monoclinic InCs6As3 [P2_1/m] by r2SCAN+rVV10 => conventional cell volume 780.8 Å³, number of atoms in the cell 20, volume per atom 39.04 Å³
diamond cubic Si by r²SCAN => unit cell volume 161.0 Å³, number of atoms in the cell 8